Simulation summary

DFT-PBEsol run on SrV2MoO8 (C2/m, No. 12) (remark: doubtful: it relaxed to a cell whose proportions differ from the given one's by over 8%) finished: cell volume V (Z = 2) = 354.1 Å³